{"compound": "Ti2BC", "space_group": "Amm2", "method": "LDA", "volume of the conventional unit cell [Å³]": 75.14, "number of atoms in the cell": 8}
{"compound": "In3PAs2", "space_group": "I-4m2", "method": "MACE-MPA-0 (machine-learned potential)", "cell volume [Å³]": 343.5, "number of atoms in the cell": 12}
{"compound": "La6As2SbBi2P", "space_group": "C2/m", "method": "PBEsol", "unit cell volume [Å³]": 746.7, "number of atoms in the cell": 24, "volume per atom [Å³]": 31.11}
{"compound": "pirquitasite (Ag2ZnSnS4)", "space_group": "I-4", "method": "r²SCAN", "conventional cell volume [Å³]": 367.7, "number of formula units Z": 2}